Computed values

| Compound | Space group | System | Functional | Remark | Result |
|---|---|---|---|---|---|
| K6ZnCdH10 | I-42m | +1% biaxial strain in the (001) plane | PET-OMat-S (machine-learned potential) | - | mean atomic volume 18.8 A^3/atom |
| HfO2 (hafnia) | Pca21 | Ta_Hf–Al_Hf pair | DFT-HSE06 | shallow levels aren't counted | highest stable q 2 e |
| C18H32MnN2O8P2 | P-1 | - | r²SCAN+rVV10 shifted to the HSE06 gap | - | theoretical absorption onset energy minus bandgap 0.04 eV; optical absorption edge at 10 μm⁻¹ (direct transitions only) 5.41 eV; direct absorption coefficient at 589 nm 0.00 per μm; ideal solar cell efficiency for a 0.5 μm thick absorber with direct absorption only 3.9 % |
| Pb2CdI6 | P-31m | -2.25% biaxial strain in the (0001) plane, other dimensions held | DFT (LDA) | without LO-TO splitting | highest Γ-point phonon frequency 134 cm⁻¹ |
| Ca5Rh2Ag | I4/mcm | - | DFT-r2SCAN | - | rhodium 4d occupation number per atom 9.0; DOS-weighted average of E − EF over occupied Rh 4d states -1.78 eV; silver 4d occupation number per atom 9.9; DOS-weighted average of E − EF over occupied Ag 4d states -5.03 eV |
| Na2UO4 | Pccn | - | r²SCAN shifted to the HSE06 gap + spin-orbit coupling | - | RI (long-wavelength limit) 1.85; high-frequency dielectric constant 3.43; n at 589 nm 1.90; long-wavelength Δn 0.005; birefringence at 589 nm 0.017; νd 25 |
| Rb3V2Cl9 | P63/mmc | - | r²SCAN+U+rVV10 shifted to the HSE06 gap | - | theoretical absorption onset energy minus bandgap 0.31 eV; optical absorption edge at 10 μm⁻¹ (direct transitions only) 4.16 eV; direct absorption coefficient at 589 nm 0.00 per μm; ideal solar cell efficiency for a 0.5 μm thick absorber with direct absorption only 6.5 % |
| BaYAgTe3 | Cmcm | - | HSE06 + spin-orbit coupling | - | intrinsic a-axis conductivity normalised by the relaxation time τ at 600 K 0.00012 ×10¹⁸ per Ω m s; intrinsic a-axis conductivity normalised by the relaxation time τ at 900 K 0.0076 ×10¹⁸ per Ω m s; b-axis electrical conductivity per relaxation time σ/τ of the undoped material at 600 K 4.7e-05 ×10¹⁸ per Ω m s; b-axis electrical conductivity per relaxation time σ/τ of the undoped material at 900 K 0.0032 ×10¹⁸ per Ω m s; undoped electrical conductivity over relaxation time along the c axis at 600 K 6.3e-05 ×10¹⁸ per Ω m s; undoped electrical conductivity over relaxation time along the c axis at 900 K 0.0040 ×10¹⁸ per Ω m s |
| In2GeTe4 | P1 | - | r²SCAN+rVV10 | - | crystal density 5.79 g cm⁻³; formation energy with respect to competing phases 27 meV per atom; cohesive energy (E_coh) 3.07 eV per atom |
| BaSrGa2Ge2 | P-3m1 | - | DFT-r2SCAN | metallic, and in good metals electrons carry most of the heat | B/G 1.22; longitudinal wave speed cL 4.34 km/s; speed of sound (transverse waves) 2.72 km/s; average sound velocity 3.00 km/s; Debye temperature 300 K; minimal lattice thermal conductivity (k_min) 0.61 W/(m K) |
| ZrTa2Si | Cmcm | - | DFT-r2SCAN | - | Re(ε) at 633 nm 2.3; imaginary relative permittivity (2nk) at 633 nm 23 |
| Cs5Np2F12 | P-1 | - | r²SCAN+U | - | average atomic basin volume of cesium from Bader analysis 35.1 Å^3; average atomic basin volume of neptunium from Bader analysis 16.6 Å^3; average atomic basin volume of fluorine from Bader analysis 16.0 Å^3 |
| MnTaO4 | P-1 | at 300 K | r²SCAN+U | - | lattice thermal conductivity κL in the a direction 8.4 W/(m K); phonon thermal conductivity along b 10 W/(m K); lattice part of the thermal conductivity along c 6.6 W/(m K) |
| Sc6RuAl3 | P21/m | - | DFT-r2SCAN | - | net magnetic moment μ 0.00 μB per atom |
| AgCuScF6 | C2/c | - | DFT-r2SCAN | - | root-mean-square displacement of scandium atoms along a at 298 K 0.117 Å; √⟨u_b²⟩ of Sc at 298 K 0.111 Å; rms thermal displacement of Sc atoms parallel to c at 298 K 0.149 Å; root-mean-square displacement of fluorine atoms along a at 298 K 0.154 Å; √⟨u_b²⟩ of F at 298 K 0.148 Å; rms thermal displacement of F atoms parallel to c at 298 K 0.171 Å |
| Pd9AlIn2 | Immm | +0.8% biaxial strain in the (001) plane | DFT-PBEsol | - | minimum optical phonon frequency ω_min at the Γ point (imaginary modes negative) 61.82 cm⁻¹ |